titanium(III) bromide (R-3)
functional: r2SCAN+D3(BJ)
unit-cell volume (hexagonal axes, Z = 6): 673.5 Å³

CoCl2 (C2/m)
functional: r2SCAN+rVV10
unit-cell volume: 122.9 Å³
number of formula units Z: 2

HfTi4W (Cmmm)
functional: PET-MAD-S 1.6 (machine-learned potential)
unit-cell volume: 216.2 Å³
number of formula units Z: 2

Ti3AlC2 (P63/mmc)
functional: GGA-PBE
unit-cell volume: 153.2 Å³
number of formula units Z: 2

CaCo4Sn4Ge2 (I-42m)
functional: r²SCAN
unit-cell volume: 383.0 Å³
number of atoms in the cell: 22

gamma-iron(III) oxide-hydroxide (Cmc2_1)
functional: GGA-PBE
unit-cell volume: 150.4 Å³
number of atoms in the cell: 16

cubic potassium manganese trichloride
functional: r2SCAN+U
unit-cell volume (5 atoms): 126.9 Å³

Ti9Al5N5 (P3m1)
functional: r2SCAN+rVV10
unit-cell volume: 243.4 Å³
number of atoms in the cell: 19
volume per atom: 12.81 Å³

elemental silicon-XII
functional: r²SCAN
unit-cell volume (hexagonal axes, 24 atoms): 436.4 Å³

TiNb7B8S8 (P3m1)
functional: r²SCAN
unit-cell volume (24 atoms): 348.2 Å³

Ti2InO (P-3m1)
functional: r²SCAN
unit-cell volume: 117.4 Å³
number of formula units Z: 2

InGaAlSb3 (Pmm2)
functional: PET-OMat-S (machine-learned potential)
unit-cell volume: 386.1 Å³
number of formula units Z: 2
volume per atom: 32.17 Å³

BaCaCdPAs (Cmc2_1)
functional: PET-MAD-S 1.6 (machine-learned potential)
unit-cell volume (20 atoms): 550.0 Å³

Sr2AlNbO6 (P4/mmm)
functional: GGA-PBE
unit-cell volume: 123.4 Å³
number of formula units Z: 1
volume per atom: 12.34 Å³

AuSnSb (P3m1)
functional: HSE
unit-cell volume (Z = 1): 74.57 Å³
volume per atom: 24.86 Å³

β-Y2NCl3 (C2/m)
functional: GGA-PBEsol
unit-cell volume (Z = 4): 535.3 Å³

chalcopyrite AgFeSe2 (I-42d)
functional: rVV10
unit-cell volume (16 atoms): 391.2 Å³

CaAuSb (P6_3mc)
functional: WC
remark: doubtful: it relaxed to a cell whose proportions differ from the given one's by over 8%
unit-cell volume (6 atoms): 142.7 Å³

LuScSi (I4/mmm)
functional: r²SCAN
unit-cell volume (Z = 4): 259.9 Å³

BaAgF5 (P-1)
functional: HSE
unit-cell volume: 237.7 Å³
number of atoms in the cell: 14
volume per atom: 16.98 Å³

Ba4SiF4 (C2/m)
functional: GGA-PBEsol
unit-cell volume: 502.6 Å³
number of formula units Z: 2

zinc-blende ZnS (F-43m)
functional: GGA-PBEsol
unit-cell volume: 153.9 Å³
number of atoms in the cell: 8

GaAl2N3 (Immm)
functional: GGA-PBEsol
unit-cell volume (Z = 2): 104.0 Å³
volume per atom: 8.669 Å³

HfTi2VSi8 (Pm)
functional: r²SCAN
unit-cell volume: 172.7 Å³
number of formula units Z: 1

gallium(III) antimonide (I-4m2)
functional: PET-OMat-S (machine-learned potential)
unit-cell volume: 96.97 Å³
number of formula units Z: 2

zinc-blende ZnPo
functional: HSE06+D3
unit-cell volume (8 atoms): 243.0 Å³
volume per atom: 30.37 Å³

CaZnGa4 (P-6m2)
functional: GGA-PBE
unit-cell volume (6 atoms): 122.3 Å³

La6YSe8 (Fm-3m)
functional: MS-PBEl
unit-cell volume (Z = 4): 1790 Å³

Zr2HfCN2 (I4/mmm)
functional: MACE-MPA-0 (machine-learned potential)
unit-cell volume (12 atoms): 147.1 Å³

YPd2Ge2 (I4/mmm)
functional: MACE-MPA-0 (machine-learned potential)
unit-cell volume (10 atoms): 184.5 Å³

Ba3PbBr8 (I4/mmm)
functional: r2SCAN+rVV10
unit-cell volume (Z = 2): 869.3 Å³

WTe7O24 (R-3)
functional: r²SCAN
unit-cell volume (hexagonal axes): 1118 Å³
number of formula units Z: 3